Q: What does r2SCAN+rVV10 give for C$_2$H$_3$O$_3$PPb (R$\bar{3}$)?
A: The elastic shear modulus is 12.7 GPa, the Young's modulus is 31.4 GPa, the transverse contraction ratio is 0.23, the mass density is 4.07 g/cc, the B is 17.7 GPa and the universal elastic anisotropy index is 1.8.

Q: What does DFT-r2SCAN give for MoVO$_5$ (P4/n)?
A: The elastic shear modulus is 29 GPa and the Young's modulus is 64 GPa.

Task: estimate the DFT-r2SCAN result for Cu$_4$LiAs$_2$ (R$\bar{3}$m).
Answer: elastic shear modulus 20 GPa and Young's modulus 55 GPa

Task: estimate the DFT-r2SCAN result for V$_3$Se$_2$S$_2$ (C2/m).
Answer: elastic shear modulus 55.3 GPa, Young's modulus 133 GPa, transverse contraction ratio 0.20, mass density 4.89 g/cc, B 74.1 GPa and universal elastic anisotropy index 0.25

Task: estimate the r2SCAN+rVV10 result for SnGe2As4 (P-42m).
Answer: elastic shear modulus 30.5 GPa, Young's modulus 76.7 GPa, transverse contraction ratio 0.26, mass density 5.44 g/cc, B 52.9 GPa and universal elastic anisotropy index 0.49

Q: What does DFT-r2SCAN give for In$_4$Sr$_3$Ba (P4/mmm)?
A: The elastic shear modulus is 19.3 GPa, the Young's modulus is 47.4 GPa, the transverse contraction ratio is 0.23, the mass density is 5.13 g/cc, the B is 29.3 GPa and the universal elastic anisotropy index is 1.1.

Q: What does DFT-r2SCAN give for Sc$_4$TlS$_3$ (P6$_3$/mmc)?
A: The elastic shear modulus is 51 GPa and the Young's modulus is 129 GPa.

Q: What does DFT-r2SCAN give for Al$_2$ZnZr (P4/mmm)?
A: The elastic shear modulus is 86.0 GPa, the Young's modulus is 205 GPa, the transverse contraction ratio is 0.19, the mass density is 5.23 g/cc, the B is 112 GPa and the universal elastic anisotropy index is 0.01.